Calculations on Ge2TaNbS4 (space group P-6m2) with r2SCAN meta-GGA (remark: metallic, and in good metals electrons carry most of the heat) yield a B/G of 1.96, a longitudinal speed of sound of 4.72 km s⁻¹, a v_t of 2.60 km s⁻¹, an average acoustic velocity of 2.90 km s⁻¹, a θ_D of 320 K and a glass limit of κ_lat of 0.76 W/(m K).
With r2SCAN meta-GGA, we obtain for Zr₃Fe₇B₂ (space group R3̄m, #166) (remark: metallic, and in good metals electrons carry most of the heat) a B/G of 1.81, a longitudinal speed of sound of 6.07 km s⁻¹, a v_t of 3.43 km s⁻¹, an average acoustic velocity of 3.81 km s⁻¹, a θ_D of 483 K and a glass limit of κ_lat of 1.3 W/(m K).
With r2SCAN meta-GGA, we obtain for FeOSe (space group P2₁/c, #14) a B/G of 2.13, a longitudinal speed of sound of 5.06 km s⁻¹, a v_t of 2.72 km s⁻¹, an average acoustic velocity of 3.03 km s⁻¹, a θ_D of 373 K and a glass limit of κ_lat of 0.99 W/(m K).
Calculations on CaLa₄Cu₆S₁₀ (space group P1̄, #2) with r2SCAN meta-GGA yield a B/G of 1.95, a longitudinal speed of sound of 4.99 km s⁻¹, a v_t of 2.75 km s⁻¹, an average acoustic velocity of 3.07 km s⁻¹, a θ_D of 337 K and a glass limit of κ_lat of 0.80 W/(m K).
Calculations on V₃Cr₃Ge₂ (space group R32, #155) with r2SCAN meta-GGA (remark: metallic, and in good metals electrons carry most of the heat) yield a B/G of 0.93, a longitudinal speed of sound of 6.13 km s⁻¹, a v_t of 4.08 km s⁻¹, an average acoustic velocity of 4.46 km s⁻¹, a θ_D of 572 K and a glass limit of κ_lat of 1.5 W/(m K).
Calculations on K₂MoH₇ (space group C2/c, #15) with r2SCAN meta-GGA yield a B/G of 1.54, a longitudinal speed of sound of 5.20 km s⁻¹, a v_t of 3.07 km s⁻¹, an average acoustic velocity of 3.40 km s⁻¹, a θ_D of 455 K and a glass limit of κ_lat of 1.3 W/(m K).
Calculations on CaAg₂ZnF₈ (space group P1̄, #2) with r2SCAN meta-GGA yield a B/G of 3.56, a longitudinal speed of sound of 4.29 km s⁻¹, a v_t of 1.94 km s⁻¹, an average acoustic velocity of 2.19 km s⁻¹, a θ_D of 268 K and a glass limit of κ_lat of 0.77 W/(m K).
With r2SCAN+U, we obtain for Sr2Ca2Mn3TiO12 (space group Pm) a B/G of 1.73, a longitudinal speed of sound of 8.13 km s⁻¹, a v_t of 4.64 km s⁻¹, an average acoustic velocity of 5.16 km s⁻¹, a θ_D of 693 K and a glass limit of κ_lat of 2.0 W/(m K).
Calculations on MgInGaSe₄ (space group I4̄, #82) with r2SCAN+rVV10 yield a B/G of 2.06, a longitudinal speed of sound of 3.57 km s⁻¹, a v_t of 1.94 km s⁻¹, an average acoustic velocity of 2.16 km s⁻¹, a θ_D of 215 K and a glass limit of κ_lat of 0.46 W/(m K).
With r2SCAN meta-GGA, we obtain for La₃SiN₄F (space group Pnma, #62) a B/G of 2.08, a longitudinal speed of sound of 5.86 km s⁻¹, a v_t of 3.17 km s⁻¹, an average acoustic velocity of 3.54 km s⁻¹, a θ_D of 430 K and a glass limit of κ_lat of 1.1 W/(m K).
With r2SCAN meta-GGA, we obtain for cubic CdO₂ a B/G of 3.21, a longitudinal speed of sound of 5.29 km s⁻¹, a v_t of 2.48 km s⁻¹, an average acoustic velocity of 2.79 km s⁻¹, a θ_D of 358 K and a glass limit of κ_lat of 1.1 W/(m K).
With r2SCAN meta-GGA, we obtain for HfNi₉Al₂ (space group P4/mmm, #123) (remark: metallic, and in good metals electrons carry most of the heat) a B/G of 2.03, a longitudinal speed of sound of 6.03 km s⁻¹, a v_t of 3.28 km s⁻¹, an average acoustic velocity of 3.66 km s⁻¹, a θ_D of 483 K and a glass limit of κ_lat of 1.4 W/(m K).
Calculations on La₂TiPt₄Ge₃ (space group P4̄m2, #115) with r2SCAN meta-GGA (remark: metallic, and in good metals electrons carry most of the heat) yield a B/G of 3.87, a longitudinal speed of sound of 4.01 km s⁻¹, a v_t of 1.76 km s⁻¹, an average acoustic velocity of 1.99 km s⁻¹, a θ_D of 219 K and a glass limit of κ_lat of 0.58 W/(m K).
Calculations on La₂Ni₃IrGe₄ (space group P4̄m2, #115) with r2SCAN meta-GGA (remark: metallic, and in good metals electrons carry most of the heat) yield a B/G of 2.09, a longitudinal speed of sound of 4.85 km s⁻¹, a v_t of 2.62 km s⁻¹, an average acoustic velocity of 2.93 km s⁻¹, a θ_D of 336 K and a glass limit of κ_lat of 0.84 W/(m K).
With r2SCAN meta-GGA, we obtain for BaSnF₆ (space group Fm3̄m, #225) a B/G of 2.98, a longitudinal speed of sound of 4.40 km s⁻¹, a v_t of 2.12 km s⁻¹, an average acoustic velocity of 2.38 km s⁻¹, a θ_D of 247 K and a glass limit of κ_lat of 0.58 W/(m K).
Calculations on ZrTiN2 (space group I41/amd) with r2SCAN meta-GGA (remark: metallic, and in good metals electrons carry most of the heat) yield a B/G of 1.62, a longitudinal speed of sound of 8.81 km s⁻¹, a v_t of 5.13 km s⁻¹, an average acoustic velocity of 5.69 km s⁻¹, a θ_D of 765 K and a glass limit of κ_lat of 2.2 W/(m K).
With r2SCAN+U, we obtain for Ce2Te4O11 (space group C2/c) a B/G of 1.54, a longitudinal speed of sound of 3.96 km s⁻¹, a v_t of 2.34 km s⁻¹, an average acoustic velocity of 2.59 km s⁻¹, a θ_D of 307 K and a glass limit of κ_lat of 0.76 W/(m K).
Calculations on SrMgSbF (space group P4/nmm, #129) with r2SCAN meta-GGA yield a B/G of 1.72, a longitudinal speed of sound of 4.28 km s⁻¹, a v_t of 2.45 km s⁻¹, an average acoustic velocity of 2.72 km s⁻¹, a θ_D of 283 K and a glass limit of κ_lat of 0.62 W/(m K).
Calculations on MgBe13 (space group Fm-3c) with r2SCAN meta-GGA (remark: metallic, and in good metals electrons carry most of the heat) yield a B/G of 0.96, a longitudinal speed of sound of 11.5 km s⁻¹, a v_t of 7.63 km s⁻¹, an average acoustic velocity of 8.35 km s⁻¹, a θ_D of 1188 K and a glass limit of κ_lat of 3.4 W/(m K).
Calculations on ZrMnZn₁₁ (space group C2/m, #12) with r2SCAN meta-GGA (remark: metallic, and in good metals electrons carry most of the heat) yield a B/G of 1.72, a longitudinal speed of sound of 4.95 km s⁻¹, a v_t of 2.84 km s⁻¹, an average acoustic velocity of 3.15 km s⁻¹, a θ_D of 383 K and a glass limit of κ_lat of 0.99 W/(m K).
With r2SCAN+rVV10, we obtain for Cs₂Se₂O₅ (space group Cm, #8) a B/G of 2.07, a longitudinal speed of sound of 3.01 km s⁻¹, a v_t of 1.63 km s⁻¹, an average acoustic velocity of 1.82 km s⁻¹, a θ_D of 197 K and a glass limit of κ_lat of 0.46 W/(m K).
Calculations on Ca₂NBr (space group R3̄m, #166) with r2SCAN meta-GGA yield a B/G of 1.51, a longitudinal speed of sound of 5.69 km s⁻¹, a v_t of 3.37 km s⁻¹, an average acoustic velocity of 3.74 km s⁻¹, a θ_D of 408 K and a glass limit of κ_lat of 0.93 W/(m K).
With r2SCAN meta-GGA, we obtain for Pb₂VO₂F₅ (space group P1̄, #2) a B/G of 3.09, a longitudinal speed of sound of 3.43 km s⁻¹, a v_t of 1.63 km s⁻¹, an average acoustic velocity of 1.84 km s⁻¹, a θ_D of 224 K and a glass limit of κ_lat of 0.63 W/(m K).
With r2SCAN+rVV10, we obtain for Pr₂(C₂O₄)₃·6H₂O (space group P1̄, #2) a B/G of 2.42, a longitudinal speed of sound of 4.25 km s⁻¹, a v_t of 2.19 km s⁻¹, an average acoustic velocity of 2.46 km s⁻¹, a θ_D of 337 K and a glass limit of κ_lat of 1.0 W/(m K).
Calculations on C₂₄H₂₄B₂O₆ (space group P1̄, #2) with r2SCAN+rVV10 yield a B/G of 1.97, a longitudinal speed of sound of 4.21 km s⁻¹, a v_t of 2.32 km s⁻¹, an average acoustic velocity of 2.58 km s⁻¹, a θ_D of 372 K and a glass limit of κ_lat of 1.2 W/(m K).
With r2SCAN meta-GGA, we obtain for Sr2CaAg (space group Pnma) (remark: metallic, and in good metals electrons carry most of the heat) a B/G of 2.21, a longitudinal speed of sound of 3.04 km s⁻¹, a v_t of 1.62 km s⁻¹, an average acoustic velocity of 1.81 km s⁻¹, a θ_D of 157 K and a glass limit of κ_lat of 0.30 W/(m K).
Calculations on IrZn₂Ga (space group P6₃/mmc, #194) with r2SCAN meta-GGA (remark: metallic, and in good metals electrons carry most of the heat) yield a B/G of 3.21, a longitudinal speed of sound of 4.38 km s⁻¹, a v_t of 2.06 km s⁻¹, an average acoustic velocity of 2.32 km s⁻¹, a θ_D of 277 K and a glass limit of κ_lat of 0.77 W/(m K).
Calculations on CaGd2O4 (space group Fd-3m) with r2SCAN meta-GGA yield a B/G of 2.48, a longitudinal speed of sound of 5.40 km s⁻¹, a v_t of 2.76 km s⁻¹, an average acoustic velocity of 3.10 km s⁻¹, a θ_D of 362 K and a glass limit of κ_lat of 0.94 W/(m K).
With r2SCAN+rVV10, we obtain for RbHC₄O₄Cl₆ (space group C2/c, #15) a B/G of 2.15, a longitudinal speed of sound of 3.13 km s⁻¹, a v_t of 1.68 km s⁻¹, an average acoustic velocity of 1.88 km s⁻¹, a θ_D of 213 K and a glass limit of κ_lat of 0.53 W/(m K).
Calculations on Zr₃Ta (space group Pmmn, #59) with r2SCAN meta-GGA (remark: metallic, and in good metals electrons carry most of the heat) yield a B/G of 2.76, a longitudinal speed of sound of 4.33 km s⁻¹, a v_t of 2.14 km s⁻¹, an average acoustic velocity of 2.40 km s⁻¹, a θ_D of 256 K and a glass limit of κ_lat of 0.61 W/(m K).
With r2SCAN meta-GGA, we obtain for hexagonal Laves phase HoOs₂ (remark: metallic, and in good metals electrons carry most of the heat) a B/G of 4.66, a longitudinal speed of sound of 4.17 km s⁻¹, a v_t of 1.70 km s⁻¹, an average acoustic velocity of 1.93 km s⁻¹, a θ_D of 220 K and a glass limit of κ_lat of 0.62 W/(m K).
With r2SCAN meta-GGA, we obtain for Ti₄PS₅ (space group C2/m, #12) (remark: metallic, and in good metals electrons carry most of the heat) a B/G of 1.45, a longitudinal speed of sound of 6.61 km s⁻¹, a v_t of 3.96 km s⁻¹, an average acoustic velocity of 4.38 km s⁻¹, a θ_D of 499 K and a glass limit of κ_lat of 1.2 W/(m K).